DFT results

SnSSe (C2/m)
functional: PET-OMat-S+D3(BJ) (machine-learned potential)
volume of the unit cell: 292.2 Å³
number of formula units Z: 4

cesium niobium fluoride CsNbF₆ (P6₃mc)
functional: DFT (PBE)
volume of the unit cell: 610.9 Å³
number of formula units Z: 2